Simulation summary

cubic intermetallic Ba2ZnIn in Fm-3m / HSE06 / unit cell volume: 596.1 Å³ / number of atoms in the cell: 16 / volume per atom: 37.25 Å³
cubic intermetallic CaHfIrAl in F-43m / r²SCAN / unit cell volume: 285.5 Å³ / number of formula units Z: 4 / volume per atom: 17.85 Å³
tetragonal intermetallic Rh5HgGa4 in P4/mmm / r²SCAN / unit cell volume (Z = 1): 142.0 Å³ / volume per atom: 14.20 Å³
Ba5La3Sb6 in Pc / r²SCAN+rVV10 / unit cell volume (Z = 2): 1045 Å³
Zn6SSe2Te3 in Pm / Stillinger-Weber (force field) / unit cell volume (12 atoms): 301.3 Å³
Mg2IrH4 in I4/mmm / r²SCAN / unit cell volume (14 atoms): 138.5 Å³
monoclinic chromium vanadium sulfide (Cr2VS4) in C2/m / r²SCAN / unit cell volume: 236.0 Å³ / number of atoms in the cell: 14 / volume per atom: 16.86 Å³
orthorhombic intermetallic Ba2Pt2Sn in Immm / r²SCAN / unit cell volume: 276.0 Å³ / number of formula units Z: 2
trigonal Ba3Ga3Ge2TaO14 in P321 / r²SCAN / unit cell volume (23 atoms): 338.1 Å³
trigonal niobium molybdenum nitride (NbMoN2) in P3m1 / PET-MAD-S 1.6 (machine-learned potential) / unit cell volume: 83.53 Å³ / number of formula units Z: 2
monoclinic intermetallic Hf4Mo3 in C2/m / PBEsol / unit cell volume: 255.5 Å³ / number of atoms in the cell: 14
orthorhombic Pd4GeSi3 in Cmc21 / PET-OMat-S (machine-learned potential) / unit cell volume: 495.0 Å³ / number of formula units Z: 4 / volume per atom: 15.47 Å³